Computed values

At the r2SCAN level, AcScPuO6 in P-31c, no. 163 shows a total magnetic moment of 2.00 μB per formula unit.
According to LDA+U, La2FeBiO6 in R-3, no. 148 (remark: not the ground state) has a magnetic moment of 5.0 μB/formula unit.
According to HSE06, Ti2VO5 in C2/c, no. 15 has a total spin moment of 0.00 μB per formula unit.
At the r²SCAN+rVV10 level, KRhHCl6 in P1, no. 1 shows a magnetic moment per formula unit of 0.00 μB.
At the r2SCAN level, Ni3PtGe4 in Pm shows a total spin moment per formula unit of 0.00 μB.
At the r2SCAN level, Li3ZrPd4 in Im-3m shows a total spin moment per formula unit of 0.00 μB.
According to r²SCAN+rVV10, Mg5N2TeCl2 in I4/mmm has a total magnetic moment of 0.00 μB per formula unit.
According to r²SCAN+rVV10, TiMnIrRu in P42/mmc (remark: another spin order may be lower) has a net magnetic moment of 4.03 μB per formula unit.